Calculated properties

When tetragonal ordered SnTe0.8Se0.2 [I4/mmm] is calculated with r2SCAN+rVV10, the single-crystal elastic constant C11 is 87.6 GPa, the single-crystal elastic constant C12 is 51.4 GPa, the single-crystal elastic constant C13 is 3.5 GPa, the single-crystal elastic constant C33 is 135 GPa, the single-crystal elastic constant C44 is 17.2 GPa and the single-crystal elastic constant C66 is 67.0 GPa.
We ran r2SCAN+rVV10 on triclinic KNpSn2Cl8 [P-1] and found that its site-projected magnetic moment of Np is 3.69 μ_B.